First-principles data

| Compound | Symmetry | Functional | Energy at which direct absorption first reaches 1 per micrometre [eV] | Calculated blueshift of the absorption onset from the bandgap [eV] | Energy at which direct absorption first reaches 10 per micrometre [eV] | α_dir(589 nm) [per μm] | Ideal solar cell efficiency for a 0.5 μm thick absorber with direct absorption only [%] |
|---|---|---|---|---|---|---|---|
| CeLiNa2I6 | R3, no. 146 | r2SCAN+U shifted to the HSE06 gap | 4.82 | 0.65 | 5.76 | 0.00 | 0.0 |
| FePCl8 | Pbcm, no. 57 | r2SCAN+U+rVV10 shifted to the HSE06 gap | 3.86 | 0.09 | 3.92 | 0.00 | 0.2 |
| LiAuI4O12 | P-1, no. 2 | r2SCAN+rVV10 shifted to the HSE06 gap | 3.26 | 0.17 | 3.66 | 0.00 | 2.3 |
| SrBa4O5 | I4/m, no. 87 | r2SCAN shifted to the HSE06 gap | 3.73 | 0.24 | 4.86 | 0.00 | 0.5 |
| ZrGaKCl6 | P4_2nm, no. 102 | r2SCAN+rVV10 shifted to the HSE06 gap | 3.67 | 0.03 | 3.68 | 0.00 | 0.6 |
| V4GaLiO8 | I-4, no. 82 | r2SCAN+U shifted to the HSE06 gap | 2.87 | 0.16 | 2.95 | 0.00 | 5.4 |
| BeLiF3 | C2/c, no. 15 | r2SCAN shifted to the HSE06 gap | 10.82 | 0.11 | 11.46 | 0.00 | 0.0 |
| C16H13BrN2O4S | P-1, no. 2 | r2SCAN+rVV10 shifted to the HSE06 gap | 2.93 | 0.06 | 2.99 | 0.00 | 4.7 |
| BeCaNaCl5 | C2/c, no. 15 | r2SCAN+rVV10 shifted to the HSE06 gap | 7.00 | 0.19 | 7.45 | 0.00 | 0.0 |
| FeK2Br4 | P-1, no. 2 | r2SCAN+U+rVV10 shifted to the HSE06 gap | 3.88 | 0.26 | 4.90 | 0.00 | 0.2 |
| Ra2H2S | P-3m1, no. 164 | r2SCAN+rVV10 shifted to the HSE06 gap | 3.36 | 0.06 | 3.94 | 0.00 | 1.9 |
| NiNaF4 | P2_1/c, no. 14 | r2SCAN+U shifted to the HSE06 gap | 3.26 | 0.02 | 3.28 | 0.00 | 2.5 |